First-principles data

monoclinic HgZn2Se3 (Cc) / ensemble Monte Carlo (on r2SCAN's valleys corrected by HSE06) / mean electron velocity over the first 50 nm of travel (E = 100 kV/cm): 4.14 10⁷ cm/s / electron vd (100 kV/cm): 0.71 10⁷ cm/s